Simulation summary

DFT (PBEsol) run on InGa2Zn [Pmmm] finished: near-Fermi-level density of states (DOS, window half-width ≈ 0.2 eV) = 0.365 states/eV per atom, mean Fermi speed = 10.08 10⁵ m/s, Hill-averaged shear modulus GH = 11.71 GPa, Young's modulus (Voigt–Reuss–Hill average) = 32.88 GPa, direction-averaged Drude plasma frequency = 9.245 eV, ρ0λ averaged over transport directions = 7.802 10⁻¹⁶ Ω m²
r2SCAN+D3(BJ) run on HfV2N [#129], constrained to the HfTa2N lattice (remark: doubtful) finished: near-Fermi-level density of states (DOS, window half-width ≈ 0.2 eV) = 0.542 states/eV per atom, electron spin polarization in an energy window around EF = -3.58 %, highest spin magnetic moment among all atomic sites = 1.865 μB
BLYP run on Ag2CoSn [P63/mmc] finished: near-Fermi-level density of states (DOS, window half-width ≈ 0.2 eV) = 0.758 states/eV per atom
DFT (r2SCAN) run on Ir8Ag [I4/mmm] finished: near-Fermi-level density of states (DOS, window half-width ≈ 0.2 eV) = 1.040 states/eV per atom